Simulation summary

1. Re1 Tc3 Zr2 in No. 166: r2SCAN, harmonic, at constant volume harmonic heat capacity at 298 K by r2SCAN 142.8 J/(mol K)
2. Al1 Sc1 Se3 in No. 12: r2SCAN+rVV10, harmonic, at constant volume harmonic heat capacity at 298 K by r2SCAN 114.5 J/(mol K)
3. Cu3 S2 Tl1 in No. 194, element: Tl: r2SCAN, harmonic, at constant volume harmonic heat capacity at 298 K by r2SCAN 138.6 J/(mol K)
4. Ba1 Cs1 F1 S1 in No. 129: r2SCAN, harmonic, at constant volume harmonic heat capacity at 298 K by r2SCAN 96.8 J/(mol K)
5. LiAlS2 in Pna21: r2SCAN, harmonic, at constant volume harmonic heat capacity at 298 K by r2SCAN 83.2 J/(mol K)
6. C15 CaRh2: r2SCAN+rVV10, harmonic, at constant volume harmonic heat capacity at 298 K by r2SCAN 71.1 J/(mol K)
7. Bi1 O4 Pa1 in No. 123: r2SCAN, harmonic, at constant volume harmonic heat capacity at 298 K by r2SCAN 125.4 J/(mol K)
8. F1 Fr1 I1 in No. 139: r2SCAN+rVV10, harmonic, at constant volume harmonic heat capacity at 298 K by r2SCAN 72.9 J/(mol K)
9. Ga1 Ge1 K1 in No. 194, element: K: r2SCAN+rVV10, harmonic, at constant volume harmonic heat capacity at 298 K by r2SCAN 71.4 J/(mol K)
10. Ca1 H3 Ir1 in No. 221, element: Ir: r2SCAN, harmonic, at constant volume harmonic heat capacity at 298 K by r2SCAN 68.0 J/(mol K)
11. Ba1 O6 Pb1 Ra1 Te1 in No. 82: r2SCAN, harmonic, at constant volume harmonic heat capacity at 298 K by r2SCAN 210 J/(mol K)
12. Cl4 O1 Pa1 Tl1 in No. 12: r2SCAN+rVV10, harmonic, at constant volume harmonic heat capacity at 298 K by r2SCAN 163.1 J/(mol K)
13. rock-salt yttrium monotelluride (YTe), at: X: r2SCAN+rVV10, harmonic, at constant volume harmonic heat capacity at 298 K by r2SCAN 48.6 J/(mol K)
14. Au1 N1 Th1 in No. 129: r2SCAN, harmonic, at constant volume harmonic heat capacity at 298 K by r2SCAN 66.0 J/(mol K)
15. ZrTeSe in P3m1, at: A: r2SCAN+rVV10, harmonic, at constant volume harmonic heat capacity at 298 K by r2SCAN 72.0 J/(mol K)
16. Hg2 Li1 Mg1 in No. 123: r2SCAN, harmonic, at constant volume harmonic heat capacity at 298 K by r2SCAN 94.4 J/(mol K)